Calculated properties

formula, symmetry, system, functional, remark, result
Zn2GaTaN4, "Pmn21, No. 31", at 300 K, r²SCAN, -, lattice thermal conductivity κ_L 40 W m-1 K-1; isotope-pure lattice thermal conductivity (LTC) 42 W m-1 K-1; lattice thermal conductivity at a crystallite size of 100 nm 14 W m-1 K-1; lattice thermal diffusivity (D_lat) 16 mm²/s; heat capacity at constant volume (C_v) 2.52 MJ/(m³ K); specific-heat-weighted anharmonic phonon linewidth in percent of frequency 0.53
Cu2HgSnSeS3, Cm, temperature: 300, Boltzmann equation in PBEsol, -, "phonon ⟨Γ/ω⟩ at 300 K (PBEsol, BTE) 3.13 %; κ_C/(κ_P + κ_C) at T = 300 K (PBEsol phonon BTE) 3.86 %"
YHf4S8, "R-3m, No. 166", -, r²SCAN, -, DOS at the Fermi level 0.28 per eV per atom
β-Y2NCl3, -, -, r²SCAN, -, splitting of the top two valence bands 0.44 eV
wurtzstannite CZTS, -, "N_S, site 2a at 0 0.67 0.38, in the growth that favours it most", r2SCAN with HSE06 band edges, further charges may be stable, ΔH_f (E_F = E_VBM + E_g/2) 2.62 eV
Hf5O2N5, "C2/m, No. 12", -, r²SCAN, -, T_vis of a 10 nm film 74 %; width of the energy range where the principal components of Re ε differ in sign 0.95 eV; average imaginary part of the interband relative permittivity (800–2500 nm) 2.1
BaPt4Al4, "I4/m, No. 87", -, r²SCAN, -, elastic stiffness constant C11 147 GPa; elastic stiffness constant C12 105 GPa; elastic stiffness constant C13 74.8 GPa; elastic stiffness constant C33 244 GPa; elastic stiffness constant C44 22.0 GPa; elastic stiffness constant C66 58.1 GPa
TiGeF6, "Fm-3m, No. 225", -, r2SCAN+U, -, EFG tensor eigenvalue V_zz for Ti 0.00 ×10²¹ V/m²; EFG tensor eigenvalue V_zz for Ge 0.00 ×10²¹ V/m²; EFG tensor eigenvalue V_zz for F 9.13 ×10²¹ V/m²; electric field gradient asymmetry η at the fluorine nucleus 0.00
Li2PtAl, F-43m, "(110) surface, 6.4 Å film", HSE, -, calculated band gap 0.00 eV
melt-quenched amorphous indium gallium zinc tin oxide (In0.39Ga0.3Zn0.19Sn0.12O1.465), -, -, r2SCAN+rVV10, a learned potential made the glass, harmonic lattice specific heat C_V at 500 K 0.479 J/g·K; harmonic lattice specific heat C_V at 600 K 0.493 J/g·K
CaGeN2, "I-42d, No. 122", -, r²SCAN, signs depend on the cell's orientation, piezoelectric charge coefficient d14 6.4 pC/N; piezoelectric charge coefficient d36 228 pC/N
Y3ONS2, C2/m, "O on S's site, site 4i at 0.22 0 0.15", r2SCAN with HSE06 band edges, -, "zero-phonon line for electron capture in charge state +1 2.99 eV; Franck-Condon shift d_FC for capture of an electron by a center of charge +1 0.65 eV; mean energy of the phonons coupled to electron capture by a center of charge +1 37 meV; HR factor S, lower limit (e⁻ capture, charge state +1) 17.4; classical barrier for nonradiative electron capture in the +1 charge state 2.13 eV; emission maximum assuming radiative electron capture by a center of charge +1 2.35 eV"
SrCaCuAu, Amm2, -, r²SCAN, -, volume-normalized absorption cross section of a small nanosphere in water (400–700 nm) 35 μm²/μm³; volume-normalized absorption cross section of a small nanosphere in water (700–1350 nm) 8.1 μm²/μm³
Mn2Pd9Ag, "P4/mmm, No. 123", -, r²SCAN, "metallic, and in good metals electrons carry most of the heat", B/G 3.08; speed of longitudinal sound waves 4.62 km s⁻¹; shear wave velocity 2.20 km s⁻¹; average sound velocity 2.48 km s⁻¹; Debye temp. 299 K; lower limit of lattice thermal conductivity 0.82 W m-1 K-1
LiNbO2, P63/mmc, O vacancy, r2SCAN with HSE06 band edges, -, transition level ε(0/-) measured from the VBM 1.65 eV; transition level ε(0/-) measured down from the CBM 0.75 eV; transition level ε(-/2-) measured from the VBM 2.16 eV; transition level ε(-/2-) measured down from the CBM 0.24 eV
SrLa3Zn2, P4/mmm, -, GGA-PBEsol, doubtful, "ħω_p,c 2.299 eV"
BeGaAlTe4, I-4, +1.6% biaxial strain in the (001) plane, HISS+SOC, -, calculated band gap 1.77 eV
RaLu2F8, "C2/m, No. 12", -, r²SCAN, -, calculated smallest direct gap 7.60 eV; calculated E_g (with SOC) 6.98 eV
indium gallium zinc oxide, "Cmcm, No. 63", electron transport, r2SCAN + spin-orbit coupling, -, S at carrier concentration 1e+18 cm⁻³ and T = 600 K -390 μV K⁻¹; S at carrier concentration 1e+19 cm⁻³ and T = 600 K -201 μV K⁻¹; S at carrier concentration 1e+20 cm⁻³ and T = 600 K -65 μV K⁻¹
TiCuGa, Imma, -, r²SCAN, -, net spin moment 0.43 μB/atom
YScV2O8, I-4, +0.75% biaxial strain in the (001) plane, r²SCAN, -, static dielectric constant 22.1
Ag3NSeO3, R3c, holes, HSE06 + spin-orbit coupling, -, S at carrier concentration 1e+18 cm⁻³ and T = 300 K 689 μV K⁻¹; S at carrier concentration 1e+19 cm⁻³ and T = 300 K 491 μV K⁻¹; S at carrier concentration 1e+20 cm⁻³ and T = 300 K 296 μV K⁻¹; S at carrier concentration 1e+21 cm⁻³ and T = 300 K 123 μV K⁻¹
BaIn2Sn3, "P6/mmm, No. 191", -, r²SCAN, -, magnitude of e²qQ/h at the In site 28.7 MHz; highest ν_NQR(In) 4.78 MHz; EFG tensor eigenvalue V_zz for Sn 5.91 ×10²¹ V/m²; electric field gradient asymmetry η at the tin nucleus 0.93
SnGeS2, "P4/mmm, No. 123", -, SevenNet-l3i5 (machine-learned potential), -, second-order elastic constant C44 16.24 GPa; ν_H 0.298; polycrystalline longitudinal sound velocity 4.548 km s⁻¹; transverse acoustic velocity v_T in polycrystalline form 2.439 km s⁻¹; Debye temperature from elastic constants 286.4 K